Calculated properties

- BaAl2SnO6 [P4/mmm, #123]: MACE-MPA-0 (machine-learned potential) unit cell volume 113.4 Å³, number of formula units Z 1, volume per atom 11.34 Å³
- Be2Cd2S3Se [P3m1, #156]: DFT (r2SCAN) cell volume V 162.1 Å³, number of formula units Z 1, volume per atom 20.27 Å³
- PtNi3 [Cmmm, #65]: MACE-MPA-0 (machine-learned potential) unit cell volume 98.45 Å³, number of formula units Z 2
- La3NbO7 [Pnma]: DFT (r2SCAN) unit cell volume (Z = 4) 666.2 Å³, volume per atom 15.14 Å³
- TaCo2Ni [Pmm2, #25]: DFT (PBE) unit-cell volume 50.23 Å³, number of formula units Z 1
- Sb2S2Te [Cm]: PET-OMat-S+D3(BJ) (machine-learned potential) unit cell volume (Z = 2) 261.1 Å³, volume per atom 26.11 Å³
- LiNbO3-type LiReO3: DFT (r2SCAN) conventional cell volume (hexagonal axes, 30 atoms) 299.7 Å³
- LuBiO2I2 [P4mm, #99]: r²SCAN+rVV10 cell volume V 142.1 Å³, number of formula units Z 1
- Pt2Pd8MgInGe2 [I4/mmm]: DFT (r2SCAN) cell volume V 448.0 Å³, number of formula units Z 2
- Mg3Hg3Se4Te2 [P3m1, #156]: AM05 unit-cell volume (12 atoms) 355.6 Å³
- cubic perovskite LaAlO3: DFT (PBEsol) unit-cell volume (Z = 1) 53.63 Å³
- BiInSb2Te6 [Pm, #6]: rev-vdW-DF2 conventional cell volume 328.3 Å³, number of atoms in the cell 10, volume per atom 32.83 Å³
- MnNi4Zn7 [P-1]: DFT (r2SCAN) unit cell volume (12 atoms) 148.8 Å³
- Ga3AlAs3Sb [Pm, #6]: GFN1-xTB (tight binding) cell volume 196.8 Å³, number of atoms in the cell 8, volume per atom 24.60 Å³
- zinc-blende HgSe: DFT (PBE) unit cell volume (8 atoms) 245.4 Å³, volume per atom 30.67 Å³
- WZrS4 [I-4, #82]: MACE-MPA-0 (machine-learned potential) cell volume V (12 atoms) 319.7 Å³, volume per atom 26.64 Å³